{"formula": "K3VO2(SO4)2", "sg": "P21", "xc": "DFT (r2SCAN)", "Kurtz–Perry effective second-harmonic generation coefficient dKP [pm/V]": 1.20, "maximum second-order NLO coefficient d for co-polarized fundamental and SH waves [pm/V]": 2.44, "Miller's rule coefficient Δ [pm/V]": 0.502}
{"formula": "MgRh2SnO6", "sg": "R3", "xc": "DFT (r2SCAN)", "Kurtz–Perry effective second-harmonic generation coefficient dKP [pm/V]": 15.2, "maximum second-order NLO coefficient d for co-polarized fundamental and SH waves [pm/V]": 28.6, "Miller's rule coefficient Δ [pm/V]": 0.050}
{"formula": "WMo2Se4S2", "sg": "P3m1", "xc": "DFT (r2SCAN)", "Kurtz–Perry effective second-harmonic generation coefficient dKP [pm/V]": 9.22, "maximum second-order NLO coefficient d for co-polarized fundamental and SH waves [pm/V]": 13.3, "Miller's rule coefficient Δ [pm/V]": 0.008}
{"formula": "Ge3(PO4)F3", "sg": "P1", "xc": "DFT (r2SCAN)", "Kurtz–Perry effective second-harmonic generation coefficient dKP [pm/V]": 0.75, "maximum second-order NLO coefficient d for co-polarized fundamental and SH waves [pm/V]": 1.41, "Miller's rule coefficient Δ [pm/V]": 0.107}